Calculated properties

Within r²SCAN+rVV10, cubic Rb2YbCuCl6 (Fm-3m, cubic) is found to have an energy above the ground-state hull of 0.0 meV atom⁻¹, an atomisation energy per atom of 3.67 eV per atom, a DOS at EF of 0.52 per eV per atom, an unenhanced Sommerfeld coefficient γ of 12.3 mJ/(mol K²), a density ρ of 3.94 g/cc and a formation energy E_f calculated with spin–orbit coupling (SOC) of -2.089 eV per atom. tetragonal Ta14Pt (P4_2/mnm, tetragonal) was studied in r²SCAN, where its energy above the ground-state hull equals 11 meV atom⁻¹, its atomisation energy per atom equals 7.94 eV per atom, its DOS at EF equals 0.69 per eV per atom, its unenhanced Sommerfeld coefficient γ equals 24.3 mJ/(mol K²), its density ρ equals 16.64 g/cc and its formation energy E_f calculated with spin–orbit coupling (SOC) equals -0.140 eV per atom. monoclinic Sr6ZnGa3 (P2_1/m, monoclinic) was studied in r²SCAN, where its energy above the ground-state hull equals 62 meV atom⁻¹, its atomisation energy per atom equals 2.36 eV per atom, its DOS at EF equals 0.89 per eV per atom, its unenhanced Sommerfeld coefficient γ equals 21.0 mJ/(mol K²) and its density ρ equals 3.70 g/cc. trigonal KEu2Cl6 (P-31m, trigonal) was studied in r²SCAN+rVV10, where its energy above the ground-state hull equals 37 meV atom⁻¹, its atomisation energy per atom equals 4.09 eV per atom, its DOS at EF equals 1.04 per eV per atom, its unenhanced Sommerfeld coefficient γ equals 22.05 mJ/(mol K²) and its density ρ equals 3.20 g/cc.